A Sn interstitial in Ba₂Sn₃O₈ (space group C2/m, No. 12) was studied in DD-RSH-CAM, where its ε(1+/0) − E_v equals 5.14 eV and its E_c − ε(1+/0) equals 0.38 eV.